Simulation summary

* Nb4InSiC2 [P-6m2]: DFT (PBEsol) volume of the conventional unit cell 116.5 Å³, number of atoms in the cell 8
* tetragonal Ba₂Ag₃O₄Br₂ [I4/mmm]: rev-vdW-DF2 volume of the conventional unit cell (Z = 2) 489.1 Å³
* monoclinic Cs₃Ac₂PaTe₆ [C2/m]: r2SCAN+rVV10 volume of the conventional unit cell (24 atoms) 1053 Å³
* tetragonal In₄GaN₅ [I4̄m2]: DFT (PBEsol) volume of the conventional unit cell 292.2 Å³, number of formula units Z 2
* tetragonal BaSc₂As₂ [I4/mmm]: r2SCAN+rVV10 volume of the conventional unit cell 266.9 Å³, number of formula units Z 2
* tetragonal CaTiO3 [I4/mcm]: DFT (PBEsol) volume of the conventional unit cell (Z = 4) 221.8 Å³
* orthorhombic GaTeCl [Pnnm]: PET-OMat-S+D3(BJ) (machine-learned potential) volume of the conventional unit cell 341.7 Å³, number of formula units Z 4
* rhombohedral Bi₂RuAlO₆ [R3̄m]: DFT (r2SCAN) volume of the conventional unit cell (hexagonal axes, 30 atoms) 360.8 Å³
* NaAgGa2Te4 [I-4]: optB88-vdW volume of the conventional unit cell 527.3 Å³, number of atoms in the cell 16, volume per atom 32.96 Å³
* orthorhombic KBrO₂F₂ [Cmcm]: DFT (r2SCAN) volume of the conventional unit cell (24 atoms) 475.0 Å³, volume per atom 19.79 Å³
* orthorhombic Nb₃CoC [Cmcm]: DFT (r2SCAN) volume of the conventional unit cell 284.6 Å³, number of atoms in the cell 20
* KLiZnTe2 [I-4m2]: DFT (r2SCAN) volume of the conventional unit cell 285.4 Å³, number of atoms in the cell 10
* tetragonal Ca₂HgNSb [P4/mmm]: vdW-DF3-opt2 volume of the conventional unit cell (5 atoms) 107.9 Å³
* rhombohedral Cu₃FeS₈ [R3̄]: DFT (PBE) volume of the conventional unit cell (hexagonal axes, Z = 3) 558.0 Å³
* tetragonal Sn₅C₃Ge₂ [I4̄m2]: hybrid DFT (HSE06) volume of the conventional unit cell 406.1 Å³, number of formula units Z 2
* orthorhombic La₄SnGeN [Cmcm]: DFT (r2SCAN) volume of the conventional unit cell (Z = 4) 818.2 Å³, volume per atom 29.22 Å³